Simulation summary

Q: What does DFT (PBEsol) give for Ta$_{3}$WB$_{3}$ [No. 160]?
A: The density of states N(E) averaged over approximately E$_{F}$ ± 0.2 eV is 0.427 states/eV per atom.